1. NaCo2InF8 in Cmmm: r2SCAN+U TCW -11 K
2. triclinic CuSO4·5H2O in P-1: r2SCAN+U+rVV10 TCW -0.62 K [experimental value: Curie-Weiss temperature = -0.7 K (mean susceptibility, down to 1.6 K)]
3. MgNi3F8 in R-3m: r2SCAN+U+rVV10 TCW 6.5 K
4. SrMnF6 in R-3m: r2SCAN+U TCW -1.3 K